a thermal average over PBEsol's bands (fitted to HSE06's, with spin-orbit coupling) gives ordered W0.5Mo0.5Se1.5S0.5 (P3m1) (carriers: holes) a hole conductivity effective mass (HSE06 bands) of 0.561 m_0.
a thermal average over PBEsol's bands (fitted to HSE06's, with spin-orbit coupling) predicts that CdAsP (I212121) has a hole conductivity effective mass (HSE06 bands) of 0.584 m_0.